Within PET-OMat-S (machine-learned potential), CuAu₂Mo (P4/mmm) is found to have a cell volume (Z = 1) of 62.64 Å³.